Computed values

* MoBa2N3 (space group Cmce): DFT-r2SCAN wavelength (dip in reflectance) 530 nm, reflectance (dip in reflectance) 17 %
* PtIr2Mo (space group Ama2): DFT-r2SCAN wavelength (dip in reflectance) 660 nm, reflectance (dip in reflectance) 60 %
* Pt8La3Ca (space group R3m): DFT-r2SCAN wavelength (dip in reflectance) 490 nm, reflectance (dip in reflectance) 49 %
* CoTaLa (space group P4/nmm): DFT-r2SCAN wavelength (dip in reflectance) 530 nm, reflectance (dip in reflectance) 51 %
* Pd12BaSi6 (space group R-3m): DFT-r2SCAN wavelength (dip in reflectance) 630 nm, reflectance (dip in reflectance) 48 %
* VCr2Fe (space group F-43m): DFT-r2SCAN wavelength (dip in reflectance) 400 nm, reflectance (dip in reflectance) 50 %
* Co4MnHf (space group F-43m): DFT-r2SCAN wavelength (dip in reflectance) 480 nm, reflectance (dip in reflectance) 53 %
* Al3ZnY3Ge2 (space group P-62m): DFT-r2SCAN wavelength (dip in reflectance) 560 nm, reflectance (dip in reflectance) 53 %
* NiHf6Te2 (space group P-62m): DFT-r2SCAN wavelength (dip in reflectance) 430 nm, reflectance (dip in reflectance) 45 %
* VNbTi2 (space group F-43m): DFT-r2SCAN wavelength (dip in reflectance) 560 nm, reflectance (dip in reflectance) 47 %
* ZnBi2F11 (space group Ibam): DFT-r2SCAN wavelength (dip in reflectance) 690 nm, reflectance (dip in reflectance) 3 %
* Sc2S3-type Yb2Se3: r2SCAN+rVV10 wavelength (dip in reflectance) 690 nm
* InZnNb6 (space group Cmmm): DFT-r2SCAN wavelength (dip in reflectance) 420 nm, reflectance (dip in reflectance) 54 %
* Zr2Ni2In (space group P4/mbm): DFT-r2SCAN wavelength (dip in reflectance) 480 nm, reflectance (dip in reflectance) 50 %
* Ir2BaGeP (space group I4mm): DFT-r2SCAN wavelength (dip in reflectance) 470 nm, reflectance (dip in reflectance) 34 %
* ZrMnRu2 (space group P4/mmm): DFT-r2SCAN wavelength (dip in reflectance) 670 nm, reflectance (dip in reflectance) 51 %
* GaInPt2Ba (space group P4/nmm): DFT-r2SCAN wavelength (dip in reflectance) 440 nm, reflectance (dip in reflectance) 39 %
* Sc5Si2Bi2 (space group Cmce): DFT-r2SCAN wavelength (dip in reflectance) 410 nm, reflectance (dip in reflectance) 41 %
* Sn2Ga3PdCa3 (space group P-62m): DFT-r2SCAN wavelength (dip in reflectance) 410 nm, reflectance (dip in reflectance) 49 %
* Cu2PtCa2 (space group Immm): DFT-r2SCAN wavelength (dip in reflectance) 560 nm, reflectance (dip in reflectance) 44 %
* Al5Rh2Hf (space group I4/mmm): DFT-r2SCAN wavelength (dip in reflectance) 520 nm, reflectance (dip in reflectance) 48 %
* CuLa2Si (space group Amm2): DFT-r2SCAN wavelength (dip in reflectance) 660 nm, reflectance (dip in reflectance) 49 %
* Al2PtNi (space group P4/mmm): DFT-r2SCAN wavelength (dip in reflectance) 600 nm, reflectance (dip in reflectance) 39 %
* Sc3NiRh2Sn3 (space group P-62m): DFT-r2SCAN wavelength (dip in reflectance) 550 nm, reflectance (dip in reflectance) 47 %
* Y2PCl2 (space group P-3m1): r2SCAN+rVV10 wavelength (dip in reflectance) 650 nm, reflectance (dip in reflectance) 10 %
* Mn2La2SrO7 (space group I4/mmm): r2SCAN+U wavelength (dip in reflectance) 550 nm, reflectance (dip in reflectance) 7 %
* RhRuPuLi (space group F-43m): DFT-r2SCAN wavelength (dip in reflectance) 400 nm, reflectance (dip in reflectance) 53 %
* ordered Ba0.25Ca0.75Mg (space group P4/mmm): DFT-r2SCAN wavelength (dip in reflectance) 390 nm, reflectance (dip in reflectance) 54 %
* Co4MnMo (space group F-43m): DFT-r2SCAN wavelength (dip in reflectance) 500 nm, reflectance (dip in reflectance) 56 %
* YSr2S3 (space group P-3m1): DFT-r2SCAN wavelength (dip in reflectance) 550 nm, reflectance (dip in reflectance) 3 %
* Rh2NiSc (space group P4/mmm): DFT-r2SCAN wavelength (dip in reflectance) 530 nm, reflectance (dip in reflectance) 53 %
* Al6NiY2Si4 (space group R-3m): DFT-r2SCAN wavelength (dip in reflectance) 510 nm, reflectance (dip in reflectance) 45 %